When KFeBr3 [Pnma] is calculated with r2SCAN+U+rVV10, the elastic tensor component C11 is 32.4 GPa, the elastic tensor component C12 is 18.3 GPa, the elastic tensor component C13 is 19.0 GPa, the elastic tensor component C22 is 49.3 GPa, the elastic tensor component C23 is 15.9 GPa and the elastic tensor component C33 is 41.7 GPa.
When tetragonal Co2 La3 O7 [I4/mmm, No. 139] is calculated with r²SCAN (remark: doubtful: the run may have ended in a false, metastable or unconverged electronic or spin state), the DOS within ~0.4 eV of E_F is 0.333 states/eV per atom, the spin polarisation of the electronic states near the Fermi level is -54.83 % and the largest single-site spin moment (m_max) is 1.315 μB.
When orthorhombic Al2 B2 N5 Y1 [Imm2, No. 44] is calculated with PET-OMat-S (machine-learned potential), the lowest zone-centre optic mode frequency (negative when imaginary) is -74.76 cm⁻¹.
We ran GGA-PBEsol on tetragonal Al5 As4 Sb1 [I4̄m2, No. 119] ([001] axis strained uniaxially by -0.5%) and found that its lowest zone-centre optic mode frequency (negative when imaginary) is 57.00 cm⁻¹, its Tr(κ_L)/3 at 300 K is 32.46 W/mK, its basal-plane (⊥ c) lattice thermal conductivity at T = 300 K is 38.37 W/mK and its isotropic average of the lattice thermal conductivity tensor at 300 K in the absence of isotopic disorder is 32.68 W/mK.
When Mg2Ag2PdSn [Cm] is calculated with r²SCAN, the DOS within ~0.4 eV of E_F is 0.234 states/eV per atom and the highest Γ-point phonon frequency of the simulation cell is 251.6 cm⁻¹.
We ran HSE06+D3 on monoclinic Hf1 Se12 Zr3 [Cm, No. 8] ([010] axis strained uniaxially by -3%) and found that its lattice constant a is 10.83 Å, its lattice parameter b is 7.252 Å, its unit cell dimension c is 10.52 Å, its D_calc is 6.141 g/cm^3, its mean nearest-neighbour distance is 2.516 Å and its minimum first-shell coordination distance d_min of Se is 2.335 Å.
We ran HSE on trigonal Br6 In1 Sm1 Sr1 [P3̄1c, No. 163] (remark: 4f levels left out) and found that its calculated electronic band gap is 3.68 eV.
We ran r2SCAN+rVV10 on orthorhombic Ba1 Lu2 Te4 [Pnma, No. 62] and found that its bulk modulus K is 46 GPa.
We ran r²SCAN on the tetragonal Ca1 Cu2 O4 (110) surface [I4₁/a, No. 88] and found that its surface formation energy is 1.49 J m⁻².
When triclinic Cr1 Se6 V3 [P1̄, No. 2] is calculated with r²SCAN, the F_vib including zero-point energy at 50 K is 30 meV atom⁻¹, the F_vib including zero-point energy at 100 K is 26 meV atom⁻¹, the F_vib including zero-point energy at 200 K is 7 meV atom⁻¹, the F_vib including zero-point energy at 298 K is -23 meV atom⁻¹, the F_vib including zero-point energy at 600 K is -159 meV atom⁻¹ and the F_vib including zero-point energy at 1000 K is -398 meV atom⁻¹.
We ran r²SCAN on an IrO₂ contact to InP(001) and found that its interfacial energy per unit area (γ_int) is -2.10 J m⁻².
When the thortveitite-type dicalcium diarsenate (110) surface (2 O termination above Ca, from the bulk band edges) is calculated with r²SCAN, the VBM depth below vacuum is 6.85 eV.
We ran r²SCAN on tetragonal Cu2 O4 Zn1 [I4₁/amd, No. 141] (temperature: 600 K) and found that its median free path of the heat carriers is 21 nm, its κ-weighted median phonon speed is 3.5 km s⁻¹ and its thermal-conductivity-weighted median phonon lifetime is 6.4 ps.
We ran r²SCAN on the (100) surface of Sc2Rh5GaB2 [P4/mbm] (ending in Sc over Rh) and found that its workfunction is 4.21 eV.
We ran r²SCAN on the orthorhombic Al2 Eu1 Ge1 (001) surface [Pnma, No. 62] (Al termination above EuGe) and found that its workfunction is 3.84 eV.
We ran HSE06 + SOC on Ca3Ga2As4 [Pnnm] and found that its Seebeck coefficient S (undoped, DOS scattering, 600 K) is -394 uV/K and its Seebeck coefficient S (undoped, DOS scattering, 900 K) is -210 uV/K.
When monoclinic Ag1 Au2 Ta3 [C2/m, No. 12] is calculated with HSEsol, the volume is 16.9 A^3/atom.
When trigonal F6 Mn2 Sr1 [P3̄1m, No. 162] is calculated with r2SCAN+U, the effective mass of conduction electrons within the a–b plane is 0.53 mₑ and the m_e*[001] is 0.57 mₑ.
We ran HSE on the complex formed by substitutional hafnium on the gallium site and substitutional hafnium on the gallium site in monoclinic gallia and found that its E_b (Fermi level at the host's own trapped hole's level, positive means attraction) is -0.32 eV, its E_b (E_F = E_v + E_g/2, positive means attraction) is -0.32 eV, its E_b (n-type limit, E_F = E_c, positive means attraction) is -0.32 eV and its E_b (neutral pair from neutral constituents, positive means attraction) is -0.32 eV.
When a TaIr₃ contact to CdS(0001) is calculated with r2SCAN with HSE06 band edges (remark: this method failed its lab check), the n-type Schottky barrier is 0.14 eV and the p-type Schottky barrier is 2.03 eV.
We ran HSE on Cs2Er2HfTe6 [C2/m] (remark: 4f levels left out) and found that its calculated smallest direct band-gap energy E_g,dir is 2.01 eV, its calculated band gap with SOC is 1.11 eV and its calculated minimum vertical band gap in the presence of SOC is 1.64 eV.
When trigonal As2 Br9 Rb3 [P3̄m1, No. 164] is calculated with r2SCAN+rVV10, the band center ε_4p − E_VBM of occupied Br states is -2.00 eV.
We ran r²SCAN on orthorhombic Ba2 Cu1 Mg1 Zn2 [Ibam, No. 72] and found that its density of states at the Fermi level is 0.69 per eV per atom.
We ran r²SCAN on Ag3Ge2 [Imma] and found that its volume is 19.6 A^3/atom.
When monoclinic Cs1 I4 Li1 Mn1 [P2₁/m, No. 11] is calculated with r2SCAN+U+rVV10, the average Bader volume of Cs is 41.3 Å^3, the average Bader volume of Li is 4.4 Å^3, the average Bader volume of Mn is 16.0 Å^3 and the average Bader volume of I is 53.9 Å^3.
When tetragonal Al2 Mo1 Ni9 [P4/mmm, No. 123] is calculated with GGA-PBEsol, the bulk modulus K is 220 GPa.
We ran r²SCAN on tetragonal Be1 Se2 Zn1 [P4̄m2, No. 115] (temperature: 600 K) and found that its cubic force at classical thermal amplitudes (% of harmonic) is 25, its percentage contribution of four-phonon processes to the scattering of heat-carrying phonons is 17 and its coherence contribution to lattice thermal conductivity in percent is 1.
We ran MACE-MPA-0 (machine-learned potential) on tetragonal Ca2 Mo2 N1 O5 [P4/mmm, No. 123] and found that its elastic constant C44 is 54.32 GPa, its Poisson's ratio ν_H in the Hill approximation is 0.334, its longitudinal acoustic velocity (polycrystalline average) is 7.154 km s⁻¹, its polycrystalline transverse sound velocity is 3.571 km s⁻¹ and its Θ_D (elastic) is 508.3 K.
We ran r2SCAN+rVV10 on a-SiC₈.₀₉₁ (mass density 3.020 g cm⁻³) (remark: a learned potential made the glass; this method failed its lab check; its conductivities tend to be low) and found that its κ at 300 K in the Allen-Feldman model is 1.66 W/mK and its thermal diffusivity D at T = 300 K is 0.791 mm²/s.
When tetragonal Ba1 Pd1 Sn3 [I4mm, No. 107] is calculated with r²SCAN, the calculated electronic band gap is 0.00 eV.
When Sc3CoRu2 [Cmmm] is calculated with r²SCAN, the net magnetic moment μ is 0.00 μB per atom.
We ran r2SCAN with HSE06 band edges on substitutional lithium on the zinc site in orthorhombic N3 Ta1 Zn2 [Cmc2₁, No. 36] (remark: further charges may be stable) and found that its trap level E_t − E_v (0/-) is 0.36 eV and its trap depth E_c − E_t (0/-) is 3.14 eV.